When Fm-3m NdN(100) on F-43m AlAs(100) is calculated with r2SCAN+rVV10 with HSE06 band edges (remark: 4f levels left out), the valence offset (film less substrate) is -0.109 eV and the conduction offset (film less substrate) is -1.59 eV.
When Sm2Dy3Ga4 (P21/c) is calculated with r2SCAN, the volume is 25 Å³/atom.
When Zr4AgZn3 (P4/mmm, tetragonal) is calculated with r2SCAN, the reflectance (450 nm) is 52 %, the reflectance (550 nm) is 54 %, the reflectance (633 nm) is 55 % and the reflectance (650 nm) is 55 %.
When MgZr5Sb3 (P63/mcm, hexagonal) is calculated with r2SCAN (remark: metallic, and in good metals electrons carry most of the heat), the bulk over shear modulus is 1.78, the longitudinal sound speed is 5.17 km/s, the transverse sound speed is 2.93 km/s, the mean sound speed is 3.26 km/s, the Debye temperature is 348 K and the minimum lattice thermal conductivity is 0.79 W/(m K).